1. K₂ScTlCl₆ (R3), R3 order with 30% unlike pairs: hybrid DFT (HSE06) total energy with respect to the R3 configuration with 100% unlike-atom pairs -0.842 meV atom⁻¹